NaInTe (space group #63) | DFT (PBEsol) | cell volume (12 atoms): 372.9 Å³ | volume per atom: 31.07 Å³
Nb₃Mo₄ (space group #166) | PET-OMAD-S (machine-learned potential) | cell volume V (hexagonal axes, Z = 3): 339.7 Å³
La₂PdPb₆ (space group #225) | r2SCAN meta-GGA | cell volume (36 atoms): 1066 Å³
GaAlO₃ (space group #31) | DFT (PBEsol) | unit cell volume (Z = 2): 141.7 Å³
K₂CaCdBiSb (space group #24) | HISS | unit-cell volume (Z = 4): 860.4 Å³ | volume per atom: 35.85 Å³
C₁₀H₁₃NO₆ (space group #1) | r²SCAN+rVV10 | unit cell volume: 517.2 Å³ | number of atoms in the cell: 60
MgIrP (space group P-6m2) | DFT (PBEsol) | unit cell volume (Z = 1): 49.42 Å³
Cu₂GaAlO₄ (space group #82) | HSE12 | unit-cell volume: 182.4 Å³ | number of formula units Z: 2
TiC₂O₆ (space group #21) | optB88-vdW | unit cell volume (18 atoms): 209.2 Å³
Ca₅O₄(OH)₂ (space group #164) | r²SCAN+rVV10 | volume of the conventional unit cell (Z = 1): 163.2 Å³
CsLi₆Ti₁₂B₃₂ (space group #191) | r2SCAN meta-GGA | volume of the unit cell: 514.6 Å³ | number of formula units Z: 1
RbMgAgTe₂ (space group #119) | mBEEF | unit cell volume: 327.0 Å³ | number of atoms in the cell: 10
CsVO3 (space group Pbcm) | DFT (PBE) | unit cell volume: 454.2 Å³ | number of formula units Z: 4
marcasite FeTe2 (space group Pnnm) | B3LYP | unit cell volume: 137.2 Å³ | number of formula units Z: 2
NbZrC (space group #156) | SevenNet-l3i5 (machine-learned potential) | volume of the unit cell (Z = 1): 47.48 Å³
Cs₃K₂AgSb₂ (space group #12) | r2SCAN meta-GGA | unit cell volume (16 atoms): 671.0 Å³
Ga₃OCl₄ (space group #2) | r²SCAN+rVV10 | unit-cell volume (Z = 2): 377.0 Å³ | volume per atom: 23.56 Å³
RbTi₂(PO₄)₃ (space group #198) | r2SCAN meta-GGA | cell volume V (72 atoms): 952.6 Å³
La₁₃Sm₃Mg₄Cu₄ (space group #160) | r2SCAN meta-GGA | volume of the conventional unit cell (hexagonal axes): 2240 Å³ | number of formula units Z: 3
InGa₆Sb₇ (space group #119) | DFT (PBEsol) | volume of the conventional unit cell: 823.3 Å³ | number of atoms in the cell: 28 | volume per atom: 29.40 Å³
GePb2C3 (space group C2/m) | DFT (PBE) | unit cell volume (Z = 4): 444.8 Å³
Ca2CrMoO8 (space group I-4m2) | DFT (PBE) (remark: doubtful) | unit cell volume: 355.0 Å³ | number of atoms in the cell: 24
beta-Ga₂Se₃ (space group #9) | rev-vdW-DF2 | unit-cell volume (20 atoms): 501.8 Å³
Be₅Zr (space group #191) | DFT (PBE) | unit cell volume: 62.37 Å³ | number of formula units Z: 1
TlInH₂S₂ (space group #2) | DFT-LDA | unit cell volume: 249.3 Å³ | number of atoms in the cell: 12 | volume per atom: 20.78 Å³
Ba₆Sr₄Ac₂Cu₃O₆N₆ (space group #71) | DFT (PBEsol) | volume of the unit cell (Z = 2): 1048 Å³
CsKMoOF₅ (space group #44) | SevenNet-l3i5 (machine-learned potential) | conventional cell volume (Z = 2): 387.6 Å³
Mg₂LaZn₄ (space group #139) | r²SCAN+rVV10+SOC | volume of the unit cell: 267.2 Å³ | number of formula units Z: 2
Na₃Ir₃Se₅S (space group #8) | r2SCAN meta-GGA | unit-cell volume (Z = 2): 480.2 Å³
rocksalt MnO | r²SCAN+U | volume of the conventional unit cell (Z = 4): 87.60 Å³
GeSi7 (space group Pmma) | r2SCAN meta-GGA | volume of the conventional unit cell (16 atoms): 327.4 Å³
Ag₂PbSnS₅ (space group #156) | vdW-DF-cx | conventional cell volume (Z = 1): 187.6 Å³